First-principles data

We ran r2SCAN on MnAu7In2Sb2 (I4/mmm) and found that its hull distance is 82 meV/atom, its cohesion energy is 3.20 eV/atom, its Fermi-level density of states is 0.41 per eV per atom, its Sommerfeld constant without mass enhancement is 11.6 mJ/(mol K²), its mass per unit volume is 11.85 g/cc and its formation energy E_f calculated with spin–orbit coupling (SOC) is -0.121 eV/atom.
We ran r2SCAN+rVV10 on RuSe (P4/nmm) and found that its hull distance is 177 meV/atom, its cohesion energy is 4.93 eV/atom, its Fermi-level density of states is 0.39 per eV per atom, its Sommerfeld constant without mass enhancement is 1.82 mJ/(mol K²) and its mass per unit volume is 7.29 g/cc.
We ran r2SCAN+U on Zn2FeSbO6 (R3) and found that its vibrational entropy at 50 K is 10 J/(mol K), its vibrational entropy at 100 K is 44 J/(mol K), its vibrational entropy at 200 K is 124 J/(mol K), its vibrational entropy at 298 K is 193 J/(mol K), its vibrational entropy at 600 K is 343 J/(mol K) and its vibrational entropy at 1000 K is 465 J/(mol K).
We ran r2SCAN on Ti2CuAl (P4/mmm) and found that its hull distance is 38 meV/atom, its cohesion energy is 4.50 eV/atom, its Fermi-level density of states is 0.53 per eV per atom, its Sommerfeld constant without mass enhancement is 5.04 mJ/(mol K²) and its mass per unit volume is 5.10 g/cc.
When Ca2NH (Fd-3m) is calculated with r2SCAN, the C_V at 50 K is 8.0 J/(mol K), the C_V at 100 K is 29.6 J/(mol K), the C_V at 200 K is 60.0 J/(mol K), the C_V at 298 K is 75.6 J/(mol K), the C_V at 600 K is 92.0 J/(mol K) and the C_V at 1000 K is 96.8 J/(mol K).
When TiZrSnC (P6_3mc) is calculated with PBEsol+DMFT, the Sommerfeld coefficient γ is 4.884 mJ/(mol K²).
We ran r2SCAN with the coupling to phonons on W2B (I4/m) and found that its γ (r2SCAN) is 6.24 mJ/(mol K²). Experimentally, W2B (I4/mcm) has a Sommerfeld coefficient of 5.19 mJ/(mol K²).
When VNiSi (Pnma) is calculated with r2SCAN, the C_V at 50 K is 6.9 J/(mol K), the C_V at 100 K is 28.2 J/(mol K), the C_V at 200 K is 54.3 J/(mol K), the C_V at 298 K is 64.2 J/(mol K), the C_V at 600 K is 72.0 J/(mol K) and the C_V at 1000 K is 73.8 J/(mol K).